Sr2AlO3F in P4/nmm by G0W0@r²SCAN, before the exciton → calculated band gap by G0W0, before the exciton 6.20 eV